With HSE06, we obtain for NaBaOsReO6 in F-43m, #216 a calculated minimum vertical gap between the valence and conduction bands of 1.24 eV, a mass density of 8.62 g/cc and an energy relative to competing phases of 159 meV per atom.

With r2SCAN, we obtain for BaTi2TeO8 in C2/m, #12 a calculated minimum vertical gap between the valence and conduction bands of 3.99 eV and a calculated E_gap with SO coupling of 3.76 eV.

Calculations on lanthanum(III) tungstate (La2W3O12) in C2/c, #15 with HSE06 yield a calculated minimum vertical gap between the valence and conduction bands of 5.43 eV, a calculated E_gap with SO coupling of 5.33 eV and a calculated smallest same-k valence-to-conduction gap with SOC of 5.41 eV.

Calculations on yellow-phase cesium tin iodide with HSE06 yield a calculated minimum vertical gap between the valence and conduction bands of 2.78 eV.

With HSE06, we obtain for Re4Te3S5 in R3m a calculated minimum vertical gap between the valence and conduction bands of 0.98 eV.

With HSE06, we obtain for K6HBr3Cl2 in C2/m, #12 a calculated minimum vertical gap between the valence and conduction bands of 5.18 eV and a calculated E_gap with SO coupling of 5.03 eV.

Calculations on PmScNpO6 in P-31c, #163 with HSE06 (remark: 4f levels left out) yield a calculated minimum vertical gap between the valence and conduction bands of 3.93 eV.

With HSE06, we obtain for Bi3GaS6 in Cmc21, #36 a calculated minimum vertical gap between the valence and conduction bands of 2.30 eV, a calculated E_gap with SO coupling of 1.51 eV and a calculated smallest same-k valence-to-conduction gap with SOC of 1.63 eV.